First-principles data

Formula & Symmetry & Case & Functional & Remark & Result \\
\hline
ordered Hf$_{0.5}$Zr$_{0.5}$Al$_{2}$ & No. 216 & - & DFT (r2SCAN) & - & resistivity temperature coefficient α at room temperature 0.38 % per K; specific electrical resistance at 77 K 3.9 micro-ohm cm; 8 nm wire resistivity at room temperature along the best of three axes 120 micro-ohm cm; electronic mean free path λ at room temperature weighted by contribution to the current 32 nm; Drude relaxation time at room temperature 62 fs; electronic thermal conductivity LσT at room temperature (Wiedemann–Franz) 24 W/(m·K) \\
Ag5 Pd1 & No. 71 & - & DFT (r2SCAN) & - & average net Bader charge per Pd atom -0.24 e; average net Bader charge per Ag atom 0.05 e \\
Hf2 V3 W1 & No. 166 & - & DFT (r2SCAN) & - & V quadrupolar coupling magnitude 1.69 MHz; max. NQR freq. (V) 0.359 MHz; principal component of the electric field gradient at the tungsten site 31.0 ×10²¹ V/m²; EFG asymmetry parameter η at the W site 0.03 \\
Bi2 Ca5 Sb2 & No. 64 & - & r²SCAN+rVV10 & - & average atomic basin volume of calcium from Bader analysis 15.7 Å^3; average atomic basin volume of bismuth from Bader analysis 53.8 Å^3; average atomic basin volume of antimony from Bader analysis 46.4 Å^3 \\
Al1 Ga1 S8 W2 & No. 8 & - & TM & doubtful: the gap is so narrow that the bands may be crossed or inverted & computed minimum direct band gap 0.529 eV \\
Zr2Zn2AlIn3 & Fmmm & - & DFT (r2SCAN) & - & E$_{f}$ -0.4 eV/atom \\
M'-type ytterbium orthotantalate(11$\bar{1}$) slab & - & outermost layer O, subsurface 2 O, from the bulk band edges & DFT (r2SCAN) & - & surface electron affinity 6.3 eV \\
Al1 Ga1 In1 Sb3 & No. 44 & Al vacancy defect, Δμ at the growth limit of lowest defect ΔH$_{f}$ & r²SCAN+rVV10 with HSE06 band edges & - & energy of defect formation with the Fermi level at the gap centre 1.73 eV \\
Ca3 F10 Tl4 & No. 139 & - & r²SCAN shifted to the HSE06 gap & - & long-wavelength limit of the optical refractive index n$_{∞}$ 1.72; electronic dielectric constant 2.98; n at 589 nm 1.76; birefringence in the long-wavelength limit 0.005; Δn at 589 nm 0.004; V-number 32 \\
Mn1 O6 Rh1 Sr1 & No. 149 & T = 300 K & DFT (r2SCAN) & - & median velocity of phonons carrying heat along the worst-conducting direction 1.9 km/s; median τ$_{ph}$ (heat carriers, lowest-κ direction) 9.7 ps \\
Ca1 La2 O6 V1 & No. 148 & - & LC-ωPBE & - & computed bandgap 8.7 eV \\
ordered CdSe$_{0.5}$Te$_{0.5}$ & No. 129 & +1.5% uniaxial strain parallel to [100] & LAK & - & density of states within about 0.2 eV of the Fermi energy 0.160 states/eV per atom \\